Crystal & Space group & System & Method & Mean phonon Γ/ω at 300 K (r2SCAN+U BTE, atomic mass of one species altered) [%] & off-diagonal fraction of the phonon thermal conductivity at 300 K in an r2SCAN+U BTE calculation with the mass of one atomic species changed [%] & Proportion of heat-carrying phonon scattering caused by 4-phonon interactions at 300 K (Peierls-Boltzmann equation, r2SCAN with a Hubbard U correction, one element assigned a different mass) [%] & Λ50 at 300 K (phonon BTE, r2SCAN+U, mass of one element changed) [nm] \\
\hline
GaMoO3 & P63/mmc & temperature: 300, grain: 20, mass of: Ga, mass: 27.0 & Boltzmann equation in r2SCAN+U, with Ga's mass set to 27 & 0.68 & 0.40 & 7.0 & 141.2 \\